| Crystal | Symmetry | Theory | Debye mean of the sound speeds [km/s] | Highest sound speed in any direction [km/s] | Lowest sound speed in any direction [km/s] | Acoustic impedance of a polycrystal [MRayl] | Least lattice thermal conductivity at 300 K by Cahill's model [W/(m K)] |
|---|---|---|---|---|---|---|---|
| rhombohedral Al3InZnAs4Se | R3m | r²SCAN | 3.22 | 5.55 | 2.38 | 23.0 | 0.68 |